Task: estimate the r²SCAN result for GaAlCoSc (#36).
Answer: cell volume 247.4 Å³ and number of atoms in the cell 16